Computed values

Crystal & Symmetry & Case & Functional & Thermoelectric power from the band structure alone for 10¹⁹ holes/cm³ at 300 K [μV/K] & Conductivity effective mass m*$_c$ for 10¹⁹ cm⁻³ p-type doping at 300 K [mₑ] & Fermi surface complexity factor at a hole concentration of 10¹⁹ cm⁻³ and 300 K & Maximum p-type power factor at 300 K (τ = 10 fs) [μW/(cm K²)] & Peak thermoelectric power factor (PF) for holes along the most favourable axis at 300 K with a constant relaxation time of 10 fs [μW/(cm K²)] & p-type PF_best/PF_worst at 300 K and the optimal doping for the best axis \\
\hline
ordered Mg$_{0.5}$Hg$_{0.5}$O & R$\bar{3}$m & temperature: 300, bands: hse06, doping: 19 & Boltzmann transport at a constant relaxation time (r2SCAN's bands fitted to HSE06's, with spin-orbit coupling) & 433 & 2.13 & 1.6 & 17.2 & 26.5 & 2.1 \\